r2SCAN, quasi-harmonic to first order, at constant pressure, with the electrons' part, if any gives tetragonal strontium actinium chromium oxide SrAcCrO₄ in I4mm, no. 107 a r2SCAN-calculated heat capacity Cp at room temperature of 146.3 J/(mol K).

r2SCAN gives tetragonal tin germanide SnGe₃ in P-4m2, no. 115 a hull distance of 48 meV/atom, a cohesion energy of 3.68 eV per atom, a density of states at the Fermi level of 0.02 per eV per atom, a γ_bare of 0.24 mJ/(mol K²), a density of 5.42 g/cm³ and an energy of formation including the spin-orbit interaction of 0.048 eV per atom.

PBEsol+DMFT predicts that monoclinic Ir₅Co intermetallic in Pm, no. 6 has a Sommerfeld coefficient of 26.778 mJ/(mol K²).

r2SCAN+U gives Fe3(PO4)2(OH)2 in P21/c a Cv (T = 50 K) of 34 J/(mol K), a Cv (T = 100 K) of 102 J/(mol K), a Cv (T = 200 K) of 204 J/(mol K), a Cv (T = 298 K) of 267 J/(mol K), a Cv (T = 600 K) of 354 J/(mol K) and a Cv (T = 1000 K) of 388 J/(mol K).

PBEsol+DMFT predicts that anti-CdI2-type Ti2O in P-3m1 (-2% uniaxial strain along [1-100]) has a Sommerfeld coefficient of 3.153 mJ/(mol K²).

r2SCAN predicts that Y2CuIn in Fm-3m has an α_V/3 (300 K) of 16.12 ×10⁻⁶ K⁻¹, an isobaric heat capacity C_p at room temperature of 101.84 J/(mol K) and a S(298.15 K) of 188.16 J/(mol K).

PET-MAD, harmonic, on a structure that the potential relaxed and DFT didn't predicts that InAlSnO5 in P2/m has an ω_upper/ω_lower of the lowest phonon gap (MLIP, 1 if none) of 1, an E_ZP (ML potential) of 74.0 meV/atom and a vibrational entropy at 298 K from a machine-learning potential of 137.6 J/(mol K).

r2SCAN+U predicts that rhombohedral CaFe₂O₂₄P₆Ti₂ in R3, no. 146 has a Cv (T = 50 K) of 77 J/(mol K), a Cv (T = 100 K) of 220 J/(mol K), a Cv (T = 200 K) of 441 J/(mol K), a Cv (T = 298 K) of 574 J/(mol K), a Cv (T = 600 K) of 756 J/(mol K) and a Cv (T = 1000 K) of 826 J/(mol K).